{"formula": "potassium thallium aluminum fluoride (K2Tl2Al3F13)", "sg": "P-1", "xc": "r²SCAN+rVV10", "bulk modulus K [GPa]": 39}
{"formula": "RbNi2AsP", "sg": "P4/nmm", "xc": "DFT-r2SCAN", "bulk modulus K [GPa]": 43}
{"formula": "barium tin oxide (Ba3SnO)", "sg": "I4/mcm", "xc": "DFT-r2SCAN", "bulk modulus K [GPa]": 40}
{"formula": "fluorite-type AuGa2", "case": "at the lattice parameters of PtGa2", "xc": "MACE-MPA-0 (machine-learned potential)", "bulk modulus K [GPa]": 126}
{"formula": "Ti3ZnGa3Al3", "sg": "Amm2", "xc": "DFT-r2SCAN", "bulk modulus K [GPa]": 118}
{"formula": "palladium silicide (Pd2Si)", "sg": "P-62m", "xc": "DFT-PBEsol", "bulk modulus K [GPa]": 204}
{"formula": "AlB2-type MgB2", "xc": "DFT-PBEsol", "bulk modulus K [GPa]": 153, "observed": "bulk modulus 151 GPa"}
{"formula": "B2NP", "sg": "I-42d", "xc": "GFN1-xTB (tight binding)", "bulk modulus K [GPa]": 243}
{"formula": "LiAg2Al", "sg": "Fm-3m", "xc": "DFT (LDA)", "bulk modulus K [GPa]": 96}
{"formula": "AlNbCP", "sg": "P3m1", "xc": "DFT-PBEsol", "bulk modulus K [GPa]": 138}
{"formula": "2H-AlN", "case": "uniaxial strain ε = +0.75% along [11-20]", "xc": "DFT-PBEsol", "bulk modulus K [GPa]": 199, "observed": "unstrained AlN (P63mc): bulk modulus 201 GPa (ceramic, hot pressed, 1% porosity)"}
{"formula": "tantalum hafnium tungsten carbide (TaHfWC3)", "sg": "I4mm", "xc": "PET-OMAD-S (machine-learned potential)", "bulk modulus K [GPa]": 295}